DFT results

crystal & space group & method & result \\
\hline
lithium hexafluorobismuthate & R$\bar{3}$, rhombohedral & r2SCAN meta-GGA & unit cell volume (hexagonal axes) 316.3 Å³; number of atoms in the cell 24; volume per atom 13.18 Å³ \\
NaAuSn$_2$Cl$_6$ & Pa$\bar{3}$, cubic & r2SCAN meta-GGA & unit cell volume 1195 Å³; number of formula units Z 4 \\
AgCu$_2$Sn & P$\bar{6}$m2, hexagonal & PET-OMat-S (machine-learned potential) & unit cell volume 68.25 Å³; number of atoms in the cell 4; volume per atom 17.06 Å³ \\
PbBiO$_2$F & P2$_1$/m, monoclinic & r2SCAN+rVV10 & unit cell volume (Z = 2) 176.5 Å³; volume per atom 17.65 Å³ \\
GeZr$_3$C$_3$Sn & Amm2, orthorhombic & HISS & unit cell volume (16 atoms) 299.0 Å³; volume per atom 18.69 Å³ \\
AgAlSTe & I2$_1$2$_1$2$_1$, orthorhombic & AM05 & unit cell volume 406.9 Å³; number of atoms in the cell 16 \\
HfCoPtSi$_2$ & I$\bar{4}$m2, tetragonal & DFT (PBE) & unit cell volume (Z = 2) 147.7 Å³ \\
Fe$_3$Pd$_2$ & I4/mmm, tetragonal & EAM (force field) & unit cell volume 127.5 Å³; number of atoms in the cell 10 \\
zinc indium selenide & I$\bar{4}$, tetragonal & DFT (PBEsol) & unit cell volume (Z = 2) 378.8 Å³ \\
Hf$_{11}$Ti$_{35}$AlSi & Pm, monoclinic & r2SCAN meta-GGA & unit cell volume (Z = 1) 877.9 Å³; volume per atom 18.29 Å³ \\
TiTaB$_4$ & P6/mmm, hexagonal & r2SCAN meta-GGA & unit cell volume 52.80 Å³; number of atoms in the cell 6 \\
Mg2AgAlTe4 & I-42m & r2SCAN+rVV10 & unit cell volume 509.1 Å³; number of formula units Z 2 \\
La$_2$CuTiS$_6$ & Fm$\bar{3}$m, cubic & DFT (PBEsol) & unit cell volume (Z = 4) 788.2 Å³ \\
C$_5$H$_5$NBrCl & P$\bar{1}$, triclinic & r2SCAN+D4 & unit cell volume (Z = 2) 331.8 Å³ \\
ScInO3 & R-3c & DFT (PBEsol) & unit cell volume (hexagonal axes, Z = 6) 367.7 Å³; volume per atom 12.26 Å³ \\
TlNaS & P4/nmm, tetragonal & r2SCAN meta-GGA & unit cell volume (Z = 2) 151.7 Å³ \\